Formula	Case	Theory	Remark	Segregation energy E_seg from the Si0.5Ge0.5 interior [eV]
SiO2/Si0.5Ge0.5(001) heterojunction with an interfacial F interstitial	0.81·10¹⁴ at./cm²	r2SCAN meta-GGA	another sort of site lies lower; an idealized interface; this method failed its lab check	-1.46